Simulation summary

[r2SCAN+rVV10] MoTe2 monolayer/TaN(100): spacing = 2.882 Å, work function of the contact = 3.084 eV, change of vacuum level on adding the sheet = 1.060 eV